Calculated properties

RPBE run on SrMg8Al4 (space group No. 139), (100) facet finished: ΔE_H (RPBE) = -0.22 eV
RPBE run on La2Zn17 (space group R-3m), slab: large finished: ΔE_H (RPBE) = -0.13 eV
RPBE run on TaWB (space group No. 63), (111) facet, slab: large finished: ΔE_H (RPBE) = -0.826 eV
RPBE run on Sc4Ni3Ru (space group No. 123), (104) facet finished: ΔE_H (RPBE) = -0.96 eV
RPBE run on Mg7Hg2 (space group No. 164), (11-20) facet finished: ΔE_H (RPBE) = -0.01 eV, RPBE-calculated adsorption energy E_ads for OH = -1.54 eV, DFT-RPBE adsorption energy of atomic hydrogen minus that of OH = 1.53 eV
RPBE run on CsCl-type RhIn (space group Pm-3m), (110) surface finished: ΔE_H (RPBE) = -0.23 eV
RPBE run on RhPd2 (space group I4/mmm), (001) surface finished: ΔE_H (RPBE) = -0.20 eV
RPBE run on K2Pd2Sb (space group No. 166), (0001) facet finished: ΔE_H (RPBE) = 0.05 eV, ΔE_S (RPBE) = -1.178 eV, RPBE adsorption energy of H relative to that of S = 1.22 eV